Computed values

When the (011) face of orthorhombic Sr₂SiO₄ (strontium orthosilicate) [Fddd] (Sr termination above O) is calculated with DFT (r2SCAN), the E − E_VBM of occupied surface states is 0.46 eV, the offset of the empty surface band minimum below the bulk CBM is 0.27 eV and the mean tensile surface stress (τ11 + τ22)/2 is 0.1 N/m.
We ran DFT (r2SCAN) on the Si_As-Si_As complex in zinc-blende boron arsenide and found that its E(d = 4.78 Å) − E(nearest pair) for q = -2 (lowest found) is -0.14 eV.
We ran r²SCAN+U on monoclinic Co(VO)₂(PO₄)₂ [P2₁/c] and found that its net magnetic moment μ is 0.00 μB per atom.
When orthorhombic TaV₂W₂Mo [Amm2] is calculated with PET-OMAD-S (machine-learned potential), the average volume per atom is 15.1 Å³/atom.
We ran Eliashberg theory (on r²SCAN's linear response, with PBEsol's spin-orbit correction) on orthorhombic La₂SnAs [Cmcm] and found that its electronic heat capacity coefficient calculated with r2SCAN, after any correction for spin-orbit interaction is 8.28 mJ/(mol K²), its Tc (anisotropic Eliashberg, r2SCAN, any SOC correction included) is 1.1 K, its electron-phonon coupling parameter λel-ph is 0.50, its isotropic Migdal–Eliashberg critical temperature is 0.7 K, its London magnetic penetration depth of the defect-free crystal (r2SCAN plus any SOC correction) is 114 nm and its clean-limit coherence length (r2SCAN, with any SOC correction) is 383 nm.
When S diffusing interstitially in 3R-molybdenum disulfide [R3m] (path: the easiest) is calculated with r²SCAN+rVV10 on a learned potential's paths, the E_mig is 0.13 eV.
We ran DFT (r2SCAN) on tetragonal ZnGa₂S₄ (zinc thiogallate) [P4̄2m] and found that its me* is 0.25 m_0.
We ran DFT (PBEsol) on rhombohedral Cd₃HgZn₄Se₈ [R3m] (pressure: 6 GPa) and found that its theoretical lowest direct band-gap energy E_dir is 0.254 eV.
We ran DFT (r2SCAN) on orthorhombic Ac₄O₄(PO₄)Cl [Pmn2₁] and found that its Ac 6d orbital occupancy per atom is 1.1, its occupied Ac 6d band centre relative to the VBM is -1.79 eV, its Ac 5f orbital occupancy per atom is 0.4, its occupied Ac 5f band centre relative to the VBM is -1.30 eV, its P 3p orbital occupancy per atom is 1.1 and its occupied P 3p band centre relative to the VBM is -5.12 eV.
When tetragonal MnRh₂Ga₃ [P4/mmm] is calculated with DFT (r2SCAN), the ratio of absorption cross-section to particle volume for a small sphere suspended in water at wavelengths of 400 to 700 nm is 16 μm²/μm³ and the ratio of absorption cross-section to particle volume for a small sphere suspended in water at wavelengths of 700 to 1350 nm is 5.4 μm²/μm³.
When rhombohedral Pb₄HgS₅ [R3̄m] is calculated with DFT-LDA, the hole eff. mass (directional harmonic avg.) is 0.335 m_0.
We ran hybrid DFT (HSE06) on F vacancy in Ba2Ti4O9F2 [C2/m] (remark: further charges may be stable) and found that its (1+/0) level relative to the valence band maximum is 4.08 eV and its (1+/0) level's depth below the conduction band minimum is 0.03 eV.
We ran DFT (r2SCAN) on tetragonal Cu₅ZnAl₂ [I4₁/amd] and found that its electric field gradient (EFG) Vzz at aluminum nuclei is -0.28 ×10²¹ V/m², its electric field gradient asymmetry η at the aluminum nucleus is 0.54, its modulus of the aluminum nuclear quadrupole coupling e²Qq/h is 0.989 MHz and its highest Al NQR frequency is 0.282 MHz.
When monoclinic Tl₃U₂PuTe₆ [C2/m] is calculated with r²SCAN+rVV10, the me* is 2.60 m_0.
When hexagonal Co₃Pd₃GeSi₂ [P6̄2m] is calculated with DFT (r2SCAN), the incompressibility is 174 GPa.
We ran DFT (r2SCAN) on trigonal W₂MoSiC₄ [P3m1] and found that its minimum optical phonon frequency ω_min at the Γ point (imaginary modes negative) is 51.38 1/cm.
We ran DFT (r2SCAN) on tetragonal Rh₂InAl [P4/mmm] and found that its enthalpy of formation is -0.82 eV atom⁻¹.
When hexagonal Zr₃Ni₂IrAl₃ [P6̄2m] is calculated with DFT (r2SCAN), the 11 component of the elastic stiffness tensor in Voigt notation is 232 GPa, the 12 component of the elastic stiffness tensor in Voigt notation is 87.2 GPa, the 13 component of the elastic stiffness tensor in Voigt notation is 143 GPa, the 33 component of the elastic stiffness tensor in Voigt notation is 177 GPa and the 44 component of the elastic stiffness tensor in Voigt notation is 84.3 GPa.
When Y3Sc2InN6 [Pmm2] is calculated with DFT (PBEsol), the average volume per atom is 13.0 Å³/atom.
When hexagonal NbCrSi [P6̄2m] is calculated with DFT (r2SCAN), the net magnetic moment μ is 0.73 μB per atom.
When Fm-3m Au(110) on P3121 AlPO4(10-10), fit 2 is calculated with r²SCAN+rVV10, the minimum atom–atom distance between film and substrate is 2.37 Å.
When tetragonal CoRh [P4/nmm] is calculated with DFT-LDA, the stiffness matrix element C13 is 208.3 GPa, the stiffness matrix element C33 is 388.9 GPa, the stiffness matrix element C44 is 196.5 GPa, the maximum local spin moment is 1.446 μB, the E_MAE (easy axis > 0) is -0.067 meV atom⁻¹ and the magnetocrystalline anisotropy energy density (positive for an easy axis) is -0.919 MJ/m³.
When orthorhombic TaW [Cmmm] is calculated with DFT (r2SCAN), the λ is 0.45, the relative contribution of the three lowest phonon branches to λ is 62 %, the superconducting critical temperature Tc is 0.58 K, the Tc^aniso is 0.71 K, the McMillan superconducting critical temperature is 0.68 K and the Allen–Dynes Tc is 0.69 K.
When orthorhombic AgCdAlTe₃ [C222₁] is calculated with r²SCAN, on the structure from HSEsol, the electronic contribution to the dielectric constant (r2SCAN) is 7.56.